Compound; Symmetry; Theory; Hole Fröhlich mass [m_0]; Fröhlich-model mass m* of conduction electrons [m_0]
2-MnP4; P-1; r²SCAN; 1.4; 1.3
ZnTiO3; Cmc2_1; r²SCAN; 2.1; 4.0
Al2Te2IBr; Cm; r²SCAN; 1.0; 0.64